Within PBEsol, Sc2SbBi [No. 194] is found to have a cell volume V of 204.4 Å³, a number of atoms in the cell of 8 and a volume per atom of 25.55 Å³.
Within r²SCAN, Ca3NbO5 [No. 1] is found to have a cell volume V (36 atoms) of 468.7 Å³ and a volume per atom of 13.02 Å³.
NiZr(BO3)2 [R-3] was studied in r2SCAN+U, where its cell volume V (hexagonal axes, Z = 3) equals 292.8 Å³.
Ga3PBi2 [No. 44] was studied in r2SCAN+D3(BJ)-ATM, where its cell volume V (12 atoms) equals 325.9 Å³ and its volume per atom equals 27.16 Å³.
Within EAM (force field), FePt3Ni8 [P2/m] is found to have a cell volume V (Z = 1) of 137.9 Å³ and a volume per atom of 11.49 Å³.
TiRh2Al3 [No. 123] was studied in mBEEF, where its cell volume V equals 84.17 Å³ and its number of formula units Z equals 1.
Within LDA, WMo3C4 [No. 194] is found to have a cell volume V of 162.9 Å³, a number of formula units Z of 2 and a volume per atom of 10.18 Å³.
TiSnSe4 [No. 74] was studied in PBEsol, where its cell volume V equals 578.0 Å³ and its number of atoms in the cell equals 24.
FrLuS2 [No. 194] was studied in r²SCAN, where its cell volume V (Z = 2) equals 228.6 Å³.
K3Ag2AuAs2 [No. 12] was studied in PET-OMat-S (machine-learned potential), where its cell volume V (16 atoms) equals 463.1 Å³.
AlScIn2N4 [No. 166] was studied in PET-OMat-S+D3(BJ) (machine-learned potential), where its cell volume V (hexagonal axes) equals 269.2 Å³ and its number of formula units Z equals 3.
TaNb2Si2 [No. 127] was studied in SOGGA11, where its cell volume V (Z = 2) equals 160.4 Å³ and its volume per atom equals 16.04 Å³.
Within r2SCAN+U, copper dioxide [No. 205] is found to have a cell volume V (Z = 4) of 108.0 Å³.
HgZnSe2 [Pna21] was studied in r2SCAN+D4, where its cell volume V equals 409.1 Å³ and its number of formula units Z equals 4.
Within r²SCAN, SmTh [Fd-3m] is found to have a cell volume V of 1044 Å³, a number of formula units Z of 16 and a volume per atom of 32.63 Å³.
Within optPBE-vdW, ZrSn3S6Te2 [No. 156] is found to have a cell volume V of 315.7 Å³ and a number of atoms in the cell of 12.
Within r²SCAN, Sc6Sn5 [No. 72] is found to have a cell volume V (Z = 4) of 1028 Å³.
Within r²SCAN, HfZr5C5 [C2/m] is found to have a cell volume V (Z = 2) of 311.5 Å³.
Within PBEsol, HfSi3O8 [No. 156] is found to have a cell volume V (12 atoms) of 240.3 Å³ and a volume per atom of 20.02 Å³.
Within vdW-DF-cx, AlRu [P63/mmc] is found to have a cell volume V of 55.72 Å³ and a number of formula units Z of 2.
Within r²SCAN, Dy6CoTe2 [Amm2] is found to have a cell volume V of 472.3 Å³ and a number of formula units Z of 2.
FeCo3NiAl3 [No. 166] was studied in r²SCAN, where its cell volume V (hexagonal axes, 24 atoms) equals 276.2 Å³.
Ir6ZnGa5 [Cmmm] was studied in r²SCAN, where its cell volume V (Z = 2) equals 329.8 Å³.
Within r²SCAN, HfCd [No. 164] is found to have a cell volume V (4 atoms) of 87.84 Å³.